Calculated properties

RPBE gives the (0 0 1) surface plane of tetragonal PdRh₇TeZn₆ [#99] a ΔE_CO* (RPBE) of -1.24 eV.